DFT results

- TiAg₂ (P6/mmm): r²SCAN reflectance (λ = 450 nm) 46 %, reflectance (λ = 550 nm) 60 %, reflectance (λ = 633 nm) 65 %, reflectance (λ = 650 nm) 65 %